| formula | system | theory | binding energy (positive if they attract) (Fermi level at mid-gap) [eV] | binding energy (positive if they attract) (between neutral defects) [eV] |
|---|---|---|---|---|
| m-hafnium(IV) oxide | W on the Hf site adjacent to La on the Hf site (W_Hf–La_Hf) | HSE06 hybrid DFT | 0.67 | 3.14 |